DFT results

1. ErCrF6 in P312, ion: F, by: vacancy, directions: 1: a search for hops corrected in HSE06 (with a learned potential, which alone relaxed some or all structures) (remark: here with no correction for the supercell's size) activation energy for fluorine migration by the vacancy mechanism along the most favourable path, calculated with HSE06 0.744 eV